Calculated properties

Formula; Space group; Functional; Remark; Result
CaLi2SiO4; I-42m, tetragonal; DFT (PBEsol); -; "unit cell volume (Z = 2) 162.6 Å³; volume per atom 10.16 Å³"
Be7HgTe8; P-42m, tetragonal; r2SCAN meta-GGA; -; "unit cell volume 385.0 Å³; number of formula units Z 1"
Hg2SeS; P-4m2; HSEsol; -; "unit cell volume (4 atoms) 107.2 Å³; volume per atom 26.80 Å³"
BaLa9Al2N8; P4/nmm; r2SCAN meta-GGA; -; "unit cell volume 851.6 Å³; number of formula units Z 2"
MnMo3B4; Pm, monoclinic; r2SCAN meta-GGA; -; "unit cell volume 80.16 Å³; number of atoms in the cell 8"
NaSi6; Cmcm, orthorhombic; r2SCAN meta-GGA; -; "unit cell volume 533.1 Å³; number of formula units Z 4; volume per atom 19.04 Å³"
ordered SrZn2In0.5Ga1.5; P-4m2, tetragonal; r2SCAN meta-GGA; -; "unit cell volume (10 atoms) 210.1 Å³; volume per atom 21.01 Å³"
Bi8O8Te3S; P4/mmm; r2SCAN meta-GGA; -; "unit cell volume 395.7 Å³; number of formula units Z 1"
Zn3Pt2Sr; P6/mmm, hexagonal; r2SCAN meta-GGA; -; unit cell volume (6 atoms) 110.1 Å³
ordered Mg0.5Hg0.5S0.25Te0.75; Pm, monoclinic; DFT (PBEsol); -; "unit cell volume 500.0 Å³; number of atoms in the cell 16; volume per atom 31.25 Å³"
Pt3PdTi4; Fmm2, orthorhombic; DFT (PBEsol); -; "unit cell volume 482.7 Å³; number of formula units Z 4"
VZr2N3; C2/m, monoclinic; HISS; -; unit cell volume (12 atoms) 135.5 Å³
Al2LiB4N; R-3m, rhombohedral; r2SCAN meta-GGA; -; "unit cell volume (hexagonal axes, 24 atoms) 206.6 Å³; volume per atom 8.610 Å³"
VFe8Pd3; Pmmm; DFT (PBEsol); doubtful; unit cell volume (Z = 1) 147.5 Å³
ordered KTa0.5Nb0.5O3; P4mm, tetragonal; PET-OMat-S (machine-learned potential); -; unit cell volume (10 atoms) 133.7 Å³
Al3PAs2; Cm, monoclinic; GFN1-xTB (tight binding); -; "unit cell volume 515.9 Å³; number of atoms in the cell 24"